Simulation summary

Calculations on the point defect Sb(Ge) in BaGe2O5 [Cmce] (8f site, fractional coordinates 0, 0.17, 0.82) with r2SCAN with HSE06 band edges (remark: further charges may be stable) yield a unpaired electrons (charge +1) of 0.00 and a unpaired electrons (charge 0) of 1.
Calculations on the point defect Al(Mg) in TiMg3BaN4 [Cm] (2a site at (0.65, 0, 0.83)) with r2SCAN with HSE06 band edges (remark: further charges may be stable) yield a unpaired electrons (charge +1) of 0.00 and a unpaired electrons (charge 0) of 1.
Calculations on the point defect V(Sr) in PtMgSr3O6 [R-3c] with r2SCAN with HSE06 band edges (remark: further charges may be stable) yield a unpaired electrons (charge -1) of 1 and a unpaired electrons (charge -2) of 0.00.
Calculations on the point defect Cr(Ge) in zinc-blende GeSi with r2SCAN with HSE06 band edges yield a unpaired electrons (charge 0) of 2 and a unpaired electrons (charge -1) of 3.
Calculations on the point defect V(Al) in AlScTeO6 [P-31c] with r2SCAN with HSE06 band edges (remark: further charges may be stable) yield a unpaired electrons (charge +2) of 1, a unpaired electrons (charge +1) of 0.00, a unpaired electrons (charge -1) of 0.00, a unpaired electrons (charge -2) of 1 and a unpaired electrons (charge -3) of 0.00.
Calculations on the point defect V(Ag) in Ag2CaO4 [I41/a] with r2SCAN with HSE06 band edges yield a unpaired electrons (charge +3) of 0.00, a unpaired electrons (charge +2) of 1, a unpaired electrons (charge +1) of 0.00, a unpaired electrons (charge 0) of 1 and a unpaired electrons (charge -1) of 0.00.
Calculations on O vacancy in Sr3Ga2O6 [I4/mmm] (site 8g at 0 0.5 0.08) with r2SCAN with HSE06 band edges yield a unpaired electrons (charge +2) of 0.00, a unpaired electrons (charge +1) of 1 and a unpaired electrons (charge 0) of 0.00.
With r2SCAN with HSE06 band edges, we obtain for the point defect H(i) in WSrBa2O6 [C2/m] a unpaired electrons (charge +1) of 0.00, a unpaired electrons (charge 0) of 1 and a unpaired electrons (charge -1) of 0.00.
Calculations on Cl vacancy in Cs5Nb2S4Cl9 [Immm] (site 8l at 0 0.25 0.13) with r2SCAN+rVV10 with HSE06 band edges yield a unpaired electrons (charge +1) of 0.00, a unpaired electrons (charge 0) of 1 and a unpaired electrons (charge -1) of 0.00.
With r2SCAN with HSE06 band edges, we obtain for the point defect F(O) in BaMo4O16P2 [I-42m] (8i position, fractional coordinates 0.14, 0.14, 0.22) (remark: further charges may be stable) a unpaired electrons (charge +1) of 0.00 and a unpaired electrons (charge 0) of 1.
With r2SCAN with HSE06 band edges, we obtain for the point defect Zn(Al) in Al2ZnS4 [Fd-3m] (remark: further charges may be stable) a unpaired electrons (charge 0) of 1 and a unpaired electrons (charge -1) of 0.00.
Calculations on the point defect K(Ba) in Al2BaTe4 [P4/nbm] with r2SCAN+rVV10 with HSE06 band edges (remark: further charges may be stable) yield a unpaired electrons (charge 0) of 1 and a unpaired electrons (charge -1) of 0.00.